cubic LiMgF3 (Pm-3m)
functional: PET-MAD-S 1.6 (machine-learned potential)
volume of the conventional unit cell (5 atoms): 57.25 Å³

orthorhombic zirconium silicate (Cmmm)
functional: r²SCAN
unit cell volume: 123.5 Å³
number of formula units Z: 2